First-principles data

r²SCAN predicts that Sr$_{3}$Nb$_{2}$O$_{7}$ (Cmcm, orthorhombic) (temperature: 300, grain: 20) has a four-phonon scattering fraction for heat-carrying modes at 300 K from the Boltzmann transport equation with r2SCAN of 16.4 % and a Λ at κ$_{cum}$/κ$_{L}$ = 0.5 (r2SCAN phonon BTE, 300 K) of 2.1 nm.